Computed values

tetragonal perovskite strontium chromite by r2SCAN+U → ρ × λ (worst axis) 219 ×10⁻¹⁶ Ω m²
Pd5GeSi (space group P4/mmm) by r2SCAN → ρ × λ (worst axis) 31.7 ×10⁻¹⁶ Ω m²
LaPd5Sn (space group P4/mmm) by r2SCAN → ρ × λ (worst axis) 33.8 ×10⁻¹⁶ Ω m²
Ag5Mg12Sr2 (space group #166) by r2SCAN → ρ × λ (worst axis) 20.0 ×10⁻¹⁶ Ω m²
AgMgZn2 (space group #59) by r2SCAN → ρ × λ (worst axis) 12.6 ×10⁻¹⁶ Ω m²
YAgZn2 (space group Cmcm) by r2SCAN → ρ × λ (worst axis) 16.4 ×10⁻¹⁶ Ω m²
Ti2SnN (space group R3m) by r2SCAN → ρ × λ (worst axis) 31.9 ×10⁻¹⁶ Ω m²
BaCuZn2 (space group #166) by r2SCAN → ρ × λ (worst axis) 25.8 ×10⁻¹⁶ Ω m²